{"formula": "tin telluride", "sg": "Pnma", "case": "conduction electrons", "xc": "r²SCAN+SOC", "remark": "The undoped crystal's own electrons and holes change the coefficient by 10 μV/K or more up to 10¹⁸ per cm³ at 300 K, up to 10¹⁹ at 600 K and up to 10¹⁹ at 900 K, and the second set's often at heavier doping and lower temperature too. Those values hang on the gap, and on giving electrons and holes the same relaxation time. r2SCAN usually makes a gap too narrow. HSE06 gives these bands a gap of 0.37 eV", "maximum S²σ/τ at 600 K [×10¹⁰ W/(m K² s)]": 32, "maximum S²σ/τ at 900 K [×10¹⁰ W/(m K² s)]": 57}
{"formula": "K2AuI", "sg": "P21/m", "xc": "r²SCAN+rVV10", "principal component of the electric field gradient at the iodine site [×10²¹ V/m²]": 4.29, "quadrupole asymmetry parameter for iodine": 0.32, "size of the I NMR quadrupolar coupling CQ [MHz]": 71.4, "highest zero-field quadrupole resonance frequency of the I nuclei [MHz]": 21.0}
{"formula": "Ruddlesden-Popper barium orthostannate", "sg": "I4/mmm", "case": "Sn_i center", "xc": "HSE", "E(+4/+2) - E_VBM [eV]": 1.85, "E_CBM - E(+4/+2) [eV]": 2.52, "E(−1/−2) - E_VBM [eV]": 3.93, "E_CBM - E(−1/−2) [eV]": 0.44}
{"formula": "Hf4ZrFe5", "sg": "P4/mmm", "xc": "r²SCAN", "shear elastic modulus [GPa]": 79.0, "E-modulus [GPa]": 201, "Poisson's ratio ν": 0.28, "theoretical density [g/cm3]": 11.6, "bulk modulus [GPa]": 149, "A^U": 0.34}
{"formula": "Li2Se (111) with a NiS (10-11) overlayer", "xc": "r²SCAN+rVV10", "shortest nearest-neighbor distance across the interface [Å]": 2.29, "interface dipole barrier [eV]": 1.37}
{"formula": "RuSi (100) grown on CaO2 (001)", "xc": "r²SCAN+rVV10 with HSE06 band edges", "valence band step from the substrate to the film [eV]": 1.97, "conduction band step from the substrate to the film [eV]": -2.44}
{"formula": "Ca3CuRhO6", "sg": "C2/c", "xc": "r²SCAN shifted to the HSE06 gap", "computed excess of the optical onset over the energy gap [eV]": 0.16, "direct absorption edge (α = 10 μm⁻¹) [eV]": 1.65, "α_dir(589 nm) [per μm]": 19, "maximum theoretical PV efficiency for a 0.5-micrometer-thick absorber (direct absorption only) [%]": 26.3}
{"formula": "orthorhombic zinc germanium nitride", "sg": "Pna21", "case": "temperature: 300", "xc": "r²SCAN+rVV10", "maximum directional lattice thermal conductivity at room temperature from the Boltzmann transport equation with r2SCAN [W/(m·K)]": 71.97, "average lattice thermal conductivity κL at room temperature without isotope scattering (Boltzmann transport equation, r2SCAN) [W/(m·K)]": 74.37, "τ_4ph⁻¹/τ_tot⁻¹ for heat-carrying modes (r2SCAN-BTE, T = 300 K) [%]": 4.0, "MFP below which phonons contribute 50% of κ_lat at room temperature (r²SCAN, BTE) [nm]": 474.6, "lattice thermal conductivity κa at room temperature from r2SCAN BTE calculations [W/(m·K)]": 66.51, "κ_lat,b (300 K, BTE, r2SCAN) [W/(m·K)]": 67.02}
{"formula": "tetragonal BaTiO3 (100) with a Lu (10-10) overlayer", "xc": "r²SCAN+rVV10", "shortest nearest-neighbor distance across the interface [Å]": 2.14, "interface dipole barrier [eV]": -0.53}
{"formula": "Co4Ta2O9", "sg": "P-3c1", "xc": "r²SCAN+U", "electron band mass [m_e]": 13.00}
{"formula": "Cd4PbTe5", "sg": "R-3m", "case": "at 3 GPa", "xc": "r²SCAN", "cell volume per atom [A^3/atom]": 27.8}
{"formula": "Nb6PdGa", "sg": "Pm-3", "xc": "GGA-PBEsol", "cell volume per atom [A^3/atom]": 16.8}
{"formula": "SrUZrS6", "sg": "P-31c", "xc": "r²SCAN+rVV10", "convex hull distance ΔE_hull [meV per atom]": 108, "atomisation energy per atom [eV per atom]": 5.30, "theoretical density [g/cm3]": 4.26, "energy of formation including the spin-orbit interaction [eV per atom]": -1.725}
{"formula": "Zr3PdSi3", "sg": "C2/m", "case": "(001) plane strained biaxially by +4.5%", "xc": "PET-OMAD-S (machine-learned potential)", "E(ε) − E(0) [meV per atom]": 50.38, "half-trace of the in-plane stress tensor (compression negative) [GPa]": 10.05}
{"formula": "Sr2Au3In4Ga", "sg": "P-4m2", "xc": "r²SCAN", "computed band gap with SOC [eV]": 0.00}
{"formula": "TbS2", "sg": "P4/nmm", "xc": "r²SCAN", "remark": "metallic, and in good metals electrons carry most of the heat", "ratio of bulk modulus to shear modulus": 2.04, "longitudinal speed of sound [km/s]": 5.13, "shear-wave speed cs [km/s]": 2.79, "Debye velocity [km/s]": 3.12, "θ_Debye [K]": 342, "theoretical minimum κL [W/(m·K)]": 0.81}
{"formula": "Hf6RuAl2", "sg": "P-62m", "xc": "r²SCAN", "remark": "metallic, and in good metals electrons carry most of the heat", "ratio of bulk modulus to shear modulus": 1.99, "longitudinal speed of sound [km/s]": 4.28, "shear-wave speed cs [km/s]": 2.35, "Debye velocity [km/s]": 2.62, "θ_Debye [K]": 288, "theoretical minimum κL [W/(m·K)]": 0.68}
{"formula": "Hf2CuC", "sg": "Cmcm", "xc": "r²SCAN", "principal component of the electric field gradient at the copper site [×10²¹ V/m²]": -3.40, "quadrupole asymmetry parameter for copper": 0.84, "size of the Cu NMR quadrupolar coupling CQ [MHz]": 18.1, "highest zero-field quadrupole resonance frequency of the Cu nuclei [MHz]": 10.1, "principal component of the electric field gradient at the carbon site [×10²¹ V/m²]": -0.19, "quadrupole asymmetry parameter for carbon": 0.32}
{"formula": "Sr2InSi2", "sg": "P4/mbm", "xc": "r²SCAN", "average net Bader charge per Sr atom [e]": 1.31, "average net Bader charge per In atom [e]": -0.38, "average net Bader charge per Si atom [e]": -1.12}
{"formula": "iridium monoboride", "sg": "Cmcm", "xc": "r²SCAN", "formation energy from the elements [eV per atom]": -0.26}
{"formula": "AgCrTiS4", "sg": "P2/m", "case": "Ni_Cr center, on 1 of 4 sublattice sites", "xc": "PBEsol+DMFT", "largest persistent d-electron local moment in the paramagnet [μB]": 3.035, "maximum short-time (τ = 0) d-shell moment [μB]": 3.273}
{"formula": "beryllium perrhenate", "sg": "P-3m1", "xc": "r²SCAN+SOC", "SOC-induced valence-band spin splitting [meV]": 0.00, "coefficient α of the SOC-induced valence-band spin splitting [eV Å]": 0.00, "spin-orbit-induced spin splitting in the conduction band [meV]": 0.00, "CB spin-splitting coefficient α [eV Å]": 0.00}
{"formula": "Ca4Fe3CrO10", "sg": "P21/c", "xc": "HSE", "computed Eg [eV]": 3.04}
{"formula": "CoAuSnSe3", "sg": "Cmcm", "xc": "r²SCAN", "net spin moment [μ_B/atom]": 0.00}